Simulation summary

PBEsol run on ZrOsP (space group P-62m) finished: magnetic moment = 0.00 μB/formula unit
PBEsol run on FeCo₂Ni (space group P4/mmm) finished: total magnetic moment = 6.18 μB/formula unit
r²SCAN+rVV10 run on U₂Cu₂As₃O (space group P4/nmm) finished: M_tot = 4.68 μB per formula unit
r²SCAN run on Al(HF₂)F₂ (space group C2/m) finished: magnetic moment per formula unit = 0.00 μB
r²SCAN+rVV10 run on Sr₂Cr(BO₃)₂ (space group C2/m) finished: total magnetic moment per formula unit = 0.00 μB
r²SCAN+rVV10 run on LiMoIn26P26 (space group F-43m) finished: net magnetic moment = 5.00 μB/formula unit
r²SCAN run on HfFe₄Au (space group F-43m) finished: magnetic moment = 9.26 μB/formula unit
PBE run on CsTaCl₆ (space group R-3) finished: net moment = 0.00 μB/formula unit
r²SCAN run on Cs₂LuAgC₆ (space group Imm2) finished: magnetic moment = 0.00 μB/formula unit
HISS run on CoPt₅ (space group P-62m) (remark: another spin order may be lower) finished: total spin moment = 4.90 μB per formula unit
r²SCAN+D3 run on 1T-CrTe₂ (remark: the magnetic order is undecided) finished: net magnetic moment per f.u. = 2.5 μ_B
r²SCAN+rVV10 run on La₃InTe₅ (space group Cmcm) finished: net moment per formula unit = 0.00 μB
r²SCAN run on HfZrN2 (space group R-3m) finished: net magnetic moment = 0.00 μB per formula unit
r²SCAN+U+rVV10 run on CsFeO₂ (space group Pnma) finished: M_tot = 0.00 μB per formula unit
r²SCAN+rVV10 run on Rb₂PtSe₂ (space group Cmc2₁) finished: magnetic moment per formula unit = 0.00 μB
HSE06 run on CaCdO₂ (space group I4₁/amd) finished: total spin moment = 0.00 μB/formula unit
PW91 run on B2 BeCo (remark: doubtful) finished: total spin moment = 0.28 μB per formula unit
r²SCAN run on MnRh₂Si (space group I4/mmm) (remark: another spin order may be lower) finished: total magnetic moment = 4.64 μB/formula unit
PBE run on Co₂AlFe (space group P4/mmm) finished: total magnetic moment = 4.89 μB per formula unit
PBEsol run on VSe₂ (space group P-3m1) (remark: not the ground state; doubtful) finished: net magnetic moment = 0.00 μB/formula unit
AM05 run on FeCoB₂ (space group Amm2) (remark: other calculations of this phase find no net moment) finished: magnetic moment = 0.71 μB per formula unit
LDA (VWN) run on TbH2 (space group Fm-3m) (remark: not the ground state) finished: magnetic moment per formula unit = 5.89 μB
PBEsol run on Co3AgCu4 (space group P2/m) (remark: another spin order may be lower) finished: magnetic moment = 4.56 μB per formula unit
LDA run on Cu2TaCo3 (space group Cm) (remark: another spin order may be lower) finished: magnetic moment = 1.96 μB/formula unit
r²SCAN run on NaEuCu2F8 (space group I422) finished: total magnetic moment = 8.00 μB per formula unit
r²SCAN run on ThCoSn (space group P-62m) finished: total magnetic moment per formula unit = 0.00 μB
r²SCAN run on SrTh(O2)3 (space group Pm-3) finished: net moment per formula unit = 0.00 μB
r²SCAN+U run on Rb₂PaPuO₆ (space group P4/mmm) finished: total spin moment per formula unit = 0.00 μB
r²SCAN+rVV10 run on Ge₂ON₂ (space group Cmc2₁) finished: magnetic moment = 0.00 μB per formula unit
PBEsol run on Ca₂TcC₂ (space group Pnma) finished: total spin moment = 0.00 μB/formula unit
r²SCAN run on Ir₃GaB₂ (space group I-4m2) finished: net moment = 0.00 μB/formula unit
PBEsol run on FeNiZn₂ (space group P4/mmm) finished: net magnetic moment = 2.19 μB per formula unit